Calculated properties

r2SCAN+U run on BaMn3P4O14 (P2_1/c, #14) finished: total magnetic moment = 5.00 μB/formula unit
WC run on Cr3MnTe4 (P2/m) (remark: another spin order may be lower) finished: total spin moment per formula unit = 14.31 μB